According to PBEsol+DMFT, orthorhombic Ru-Zn compound Ru3Zn (space group Imm2) has a γ_el of 11.072 mJ/(mol K²).